First-principles data

Compound, Symmetry, Theory, Result
Si2GeO6, C222, r²SCAN, volume of the conventional unit cell (18 atoms) 261.4 Å³
alpha-GaPO4, -, r²SCAN, cell volume V 230.8 Å³; number of formula units Z 3